Calculated properties

ferroelectric KH2PO4, neutral potassium vacancy, K-rich; r²SCAN; defect formation energy without geometry optimisation: 6.47 eV; variation of the total magnetic moment: 1 Bohr magnetons
CsKBi2O4 [C2]; r²SCAN+D3(BJ); hole conductivity effective mass (directional harmonic mean): 1.802 m₀; maximum phonon frequency at Γ (simulation cell): 556.4 cm^-1; mixing energy relative to KBiO2 and CsBiO2 in the C2/c structure: 30.54 meV atom⁻¹
Ac2UO6 [Immm]; r²SCAN; energy above the hull (EAH): 0.0 meV atom⁻¹; atomisation energy per atom: 6.90 eV per atom; D_calc: 9.58 g/cm^3; formation energy per atom including spin-orbit coupling: -3.639 eV per atom
PrRhIn [P-62m]; r²SCAN; ε″ (interband, 0.5 eV): 96; ε″ (interband, 0.75 eV): 57; ε″ (interband, 1 eV): 32; ε″ (interband, 1.25 eV): 27; ε″ (interband, 1.5 eV): 19; ε″ (interband, 2 eV): 17